Computed values

According to DFT (r2SCAN), Co₂FeV (space group P4/mmm) (remark: metallic, and in good metals electrons carry most of the heat) has a B/G of 2.06, a longitudinal elastic wave velocity (v_l) of 6.18 km/s, a S-wave velocity V_S of 3.36 km/s, an average sound velocity of 3.74 km/s, a characteristic Debye temperature Θ of 497 K and a κ_ph,min of 1.4 W/mK.
At the DFT (r2SCAN) level, 6R-CaGe₂ (remark: metallic, and in good metals electrons carry most of the heat) shows a B/G of 1.44, a longitudinal elastic wave velocity (v_l) of 5.00 km/s, a S-wave velocity V_S of 3.00 km/s, an average sound velocity of 3.32 km/s, a characteristic Debye temperature Θ of 345 K and a κ_ph,min of 0.75 W/mK.
At the r2SCAN+rVV10 level, ZrS2 (space group P63mc) shows a B/G of 1.66, a longitudinal elastic wave velocity (v_l) of 4.22 km/s, a S-wave velocity V_S of 2.44 km/s, an average sound velocity of 2.71 km/s, a characteristic Debye temperature Θ of 283 K and a κ_ph,min of 0.62 W/mK.
According to DFT (r2SCAN), Ag₃RbSe₂ (space group C2/m) has a B/G of 2.66, a longitudinal elastic wave velocity (v_l) of 2.80 km/s, a S-wave velocity V_S of 1.40 km/s, an average sound velocity of 1.57 km/s, a characteristic Debye temperature Θ of 160 K and a κ_ph,min of 0.36 W/mK.
At the DFT (r2SCAN) level, Au4SnBi (space group F-43m) (remark: metallic, and in good metals electrons carry most of the heat) shows a B/G of 6.93, a longitudinal elastic wave velocity (v_l) of 2.93 km/s, a S-wave velocity V_S of 1.02 km/s, an average sound velocity of 1.16 km/s, a characteristic Debye temperature Θ of 125 K and a κ_ph,min of 0.36 W/mK.
According to DFT (r2SCAN), O₁₂Sc₂W₃ (space group Pbcn) has a B/G of 1.41, a longitudinal elastic wave velocity (v_l) of 3.93 km/s, a S-wave velocity V_S of 2.37 km/s, an average sound velocity of 2.62 km/s, a characteristic Debye temperature Θ of 296 K and a κ_ph,min of 0.69 W/mK.
At the r2SCAN+rVV10 level, La2SnTe (space group R-3m) (remark: metallic, and in good metals electrons carry most of the heat) shows a B/G of 1.84, a longitudinal elastic wave velocity (v_l) of 3.77 km/s, a S-wave velocity V_S of 2.11 km/s, an average sound velocity of 2.35 km/s, a characteristic Debye temperature Θ of 214 K and a κ_ph,min of 0.42 W/mK.
At the DFT (r2SCAN) level, CuSSe₂TlZr (space group Cmcm) shows a B/G of 1.60, a longitudinal elastic wave velocity (v_l) of 3.51 km/s, a S-wave velocity V_S of 2.05 km/s, an average sound velocity of 2.28 km/s, a characteristic Debye temperature Θ of 238 K and a κ_ph,min of 0.52 W/mK.
At the DFT (r2SCAN) level, P₂S₃SbY₆ (space group C2/m) (remark: metallic, and in good metals electrons carry most of the heat) shows a B/G of 1.52, a longitudinal elastic wave velocity (v_l) of 5.74 km/s, a S-wave velocity V_S of 3.40 km/s, an average sound velocity of 3.76 km/s, a characteristic Debye temperature Θ of 393 K and a κ_ph,min of 0.86 W/mK.
At the DFT (r2SCAN) level, BaIn₁₂Ir₄ (space group Im-3m) (remark: metallic, and in good metals electrons carry most of the heat) shows a B/G of 2.60, a longitudinal elastic wave velocity (v_l) of 3.71 km/s, a S-wave velocity V_S of 1.87 km/s, an average sound velocity of 2.10 km/s, a characteristic Debye temperature Θ of 197 K and a κ_ph,min of 0.41 W/mK.
According to DFT (r2SCAN), CsUO2(NO3)3 (space group R-3c) has a B/G of 3.57, a longitudinal elastic wave velocity (v_l) of 2.03 km/s, a S-wave velocity V_S of 0.92 km/s, an average sound velocity of 1.03 km/s, a characteristic Debye temperature Θ of 121 K and a κ_ph,min of 0.33 W/mK.
At the DFT (r2SCAN) level, Cs₂H₄Mg (space group Pnma) shows a B/G of 1.52, a longitudinal elastic wave velocity (v_l) of 2.82 km/s, a S-wave velocity V_S of 1.67 km/s, an average sound velocity of 1.85 km/s, a characteristic Debye temperature Θ of 193 K and a κ_ph,min of 0.42 W/mK.
According to DFT (r2SCAN), NbSnTi (space group Cmcm) (remark: metallic, and in good metals electrons carry most of the heat) has a B/G of 2.16, a longitudinal elastic wave velocity (v_l) of 5.31 km/s, a S-wave velocity V_S of 2.84 km/s, an average sound velocity of 3.17 km/s, a characteristic Debye temperature Θ of 356 K and a κ_ph,min of 0.87 W/mK.
According to DFT (r2SCAN), In₃Pd₂PtY₃ (space group P-62m) (remark: metallic, and in good metals electrons carry most of the heat) has a B/G of 3.61, a longitudinal elastic wave velocity (v_l) of 3.96 km/s, a S-wave velocity V_S of 1.78 km/s, an average sound velocity of 2.01 km/s, a characteristic Debye temperature Θ of 214 K and a κ_ph,min of 0.54 W/mK.
According to DFT (r2SCAN), In₃Mg₂Rh (space group Pmma) (remark: metallic, and in good metals electrons carry most of the heat) has a B/G of 2.91, a longitudinal elastic wave velocity (v_l) of 3.68 km/s, a S-wave velocity V_S of 1.78 km/s, an average sound velocity of 2.01 km/s, a characteristic Debye temperature Θ of 216 K and a κ_ph,min of 0.53 W/mK.
At the DFT (r2SCAN) level, MoRhSi (space group Pnma) (remark: metallic, and in good metals electrons carry most of the heat) shows a B/G of 2.12, a longitudinal elastic wave velocity (v_l) of 6.71 km/s, a S-wave velocity V_S of 3.61 km/s, an average sound velocity of 4.03 km/s, a characteristic Debye temperature Θ of 499 K and a κ_ph,min of 1.3 W/mK.
At the DFT (r2SCAN) level, BaCuGe₂Zn (space group I-4m2) (remark: metallic, and in good metals electrons carry most of the heat) shows a B/G of 1.59, a longitudinal elastic wave velocity (v_l) of 4.29 km/s, a S-wave velocity V_S of 2.51 km/s, an average sound velocity of 2.78 km/s, a characteristic Debye temperature Θ of 302 K and a κ_ph,min of 0.69 W/mK.
At the DFT (r2SCAN) level, B₆Ba₆O₁₈SrZr (space group R-3) shows a B/G of 2.02, a longitudinal elastic wave velocity (v_l) of 4.91 km/s, a S-wave velocity V_S of 2.68 km/s, an average sound velocity of 2.99 km/s, a characteristic Debye temperature Θ of 364 K and a κ_ph,min of 0.96 W/mK.
At the DFT (r2SCAN) level, Al₂BaIr (space group R-3m) (remark: metallic, and in good metals electrons carry most of the heat) shows a B/G of 2.04, a longitudinal elastic wave velocity (v_l) of 4.21 km/s, a S-wave velocity V_S of 2.29 km/s, an average sound velocity of 2.55 km/s, a characteristic Debye temperature Θ of 262 K and a κ_ph,min of 0.58 W/mK.
At the DFT (r2SCAN) level, BiPd₇ (space group Fm-3m) (remark: metallic, and in good metals electrons carry most of the heat) shows a B/G of 5.41, a longitudinal elastic wave velocity (v_l) of 4.06 km/s, a S-wave velocity V_S of 1.56 km/s, an average sound velocity of 1.77 km/s, a characteristic Debye temperature Θ of 210 K and a κ_ph,min of 0.63 W/mK.
According to DFT (r2SCAN), LaMoO4F (space group P21/c) has a B/G of 2.70, a longitudinal elastic wave velocity (v_l) of 4.73 km/s, a S-wave velocity V_S of 2.35 km/s, an average sound velocity of 2.64 km/s, a characteristic Debye temperature Θ of 312 K and a κ_ph,min of 0.83 W/mK.
At the DFT (r2SCAN) level, Zr2AuP (space group R-3m) (remark: metallic, and in good metals electrons carry most of the heat) shows a B/G of 2.44, a longitudinal elastic wave velocity (v_l) of 4.87 km/s, a S-wave velocity V_S of 2.51 km/s, an average sound velocity of 2.81 km/s, a characteristic Debye temperature Θ of 308 K and a κ_ph,min of 0.74 W/mK.
According to DFT (r2SCAN), Al₅BaCu₂ (space group Immm) (remark: metallic, and in good metals electrons carry most of the heat) has a B/G of 1.26, a longitudinal elastic wave velocity (v_l) of 5.93 km/s, a S-wave velocity V_S of 3.68 km/s, an average sound velocity of 4.06 km/s, a characteristic Debye temperature Θ of 456 K and a κ_ph,min of 1.1 W/mK.
At the DFT (r2SCAN) level, Ir₂SnZr (space group P6₃/mmc) (remark: metallic, and in good metals electrons carry most of the heat) shows a B/G of 3.14, a longitudinal elastic wave velocity (v_l) of 4.61 km/s, a S-wave velocity V_S of 2.18 km/s, an average sound velocity of 2.45 km/s, a characteristic Debye temperature Θ of 278 K and a κ_ph,min of 0.72 W/mK.
At the r2SCAN+rVV10 level, C₆H₅CuN₄O₂S (space group P2₁/c) shows a B/G of 2.31, a longitudinal elastic wave velocity (v_l) of 3.81 km/s, a S-wave velocity V_S of 2.00 km/s, an average sound velocity of 2.24 km/s, a characteristic Debye temperature Θ of 302 K and a κ_ph,min of 0.89 W/mK.
According to r2SCAN+rVV10, Cd(IO3)2 (space group P212121) has a B/G of 2.06, a longitudinal elastic wave velocity (v_l) of 3.67 km/s, a S-wave velocity V_S of 1.99 km/s, an average sound velocity of 2.22 km/s, a characteristic Debye temperature Θ of 265 K and a κ_ph,min of 0.69 W/mK.
At the DFT (r2SCAN) level, CoNi3Ge4 (space group Pm) (remark: metallic, and in good metals electrons carry most of the heat) shows a B/G of 2.10, a longitudinal elastic wave velocity (v_l) of 5.57 km/s, a S-wave velocity V_S of 3.01 km/s, an average sound velocity of 3.36 km/s, a characteristic Debye temperature Θ of 423 K and a κ_ph,min of 1.2 W/mK.
According to DFT (r2SCAN), FeScSi (space group Pnma) (remark: metallic, and in good metals electrons carry most of the heat) has a B/G of 1.58, a longitudinal elastic wave velocity (v_l) of 6.64 km/s, a S-wave velocity V_S of 3.89 km/s, an average sound velocity of 4.31 km/s, a characteristic Debye temperature Θ of 516 K and a κ_ph,min of 1.3 W/mK.
According to DFT (r2SCAN), Mn3Rh4Ge (space group I4/mmm) (remark: metallic, and in good metals electrons carry most of the heat) has a B/G of 1.99, a longitudinal elastic wave velocity (v_l) of 5.64 km/s, a S-wave velocity V_S of 3.09 km/s, an average sound velocity of 3.45 km/s, a characteristic Debye temperature Θ of 428 K and a κ_ph,min of 1.1 W/mK.
At the r2SCAN+rVV10 level, AuClF₃P (space group Pnma) shows a B/G of 1.94, a longitudinal elastic wave velocity (v_l) of 2.28 km/s, a S-wave velocity V_S of 1.26 km/s, an average sound velocity of 1.40 km/s, a characteristic Debye temperature Θ of 160 K and a κ_ph,min of 0.39 W/mK.
According to DFT (r2SCAN), V4FeRu (space group P4/mmm) (remark: metallic, and in good metals electrons carry most of the heat) has a B/G of 1.86, a longitudinal elastic wave velocity (v_l) of 6.38 km/s, a S-wave velocity V_S of 3.57 km/s, an average sound velocity of 3.97 km/s, a characteristic Debye temperature Θ of 503 K and a κ_ph,min of 1.4 W/mK.
At the DFT (r2SCAN) level, PrP3O9 (space group C2221) shows a B/G of 2.39, a longitudinal elastic wave velocity (v_l) of 5.70 km/s, a S-wave velocity V_S of 2.96 km/s, an average sound velocity of 3.31 km/s, a characteristic Debye temperature Θ of 412 K and a κ_ph,min of 1.1 W/mK.